r²SCAN+rVV10 gives amorphous Si43C36H21 at 2.448 g/cm³ (remark: a learned potential made the glass) a pressure in the simulation cell of -3.5 GPa.

r²SCAN+rVV10 gives amorphous H<sub>40</sub>Si<sub>30</sub>N<sub>20</sub>O<sub>10</sub> (2.102 g/cm3) (remark: a learned potential made the glass) a pressure in the simulation cell of 3.2 GPa.

r²SCAN+rVV10 predicts that amorphous Si<sub>70</sub>C<sub>17</sub>B<sub>13</sub> (2.531 g/cm3) (remark: a learned potential made the glass) has a pressure in the simulation cell of -0.8 GPa.

r²SCAN+rVV10 predicts that amorphous Si<sub>41</sub>H<sub>32</sub>C<sub>27</sub> (2.045 g/cm3) (remark: a learned potential made the glass; the alloy has partly unmixed) has a pressure in the simulation cell of -1.7 GPa.

r²SCAN+rVV10 gives amorphous C<sub>94</sub>Si<sub>6</sub> (2.103 g/cm3) (remark: a learned potential made the glass) a pressure in the simulation cell of -3.8 GPa.

r²SCAN+rVV10 gives amorphous Si52C23H18B7 at 1.902 g/cm³ (remark: a learned potential made the glass) a pressure in the simulation cell of -3.7 GPa.